DFT results

Task: estimate the r2SCAN+rVV10 result for monoclinic Zn4(P2S6)3 (C2/m, monoclinic).
Answer: isochoric heat capacity (50 K) 157 J/(mol K), isochoric heat capacity (100 K) 316 J/(mol K), isochoric heat capacity (200 K) 501 J/(mol K), isochoric heat capacity (298 K) 588 J/(mol K), isochoric heat capacity (600 K) 666 J/(mol K) and isochoric heat capacity (1000 K) 686 J/(mol K)

Task: estimate the r2SCAN result for tetragonal La-Pd-In compound La5Pd2In19 (P4/mmm, tetragonal).
Answer: energy above hull 2 meV/atom, cohesive energy 3.40 eV/atom, states at Fermi level 0.42 per eV per atom, unenhanced Sommerfeld coefficient 25.7 mJ/(mol K²) and density 7.65 g/cm³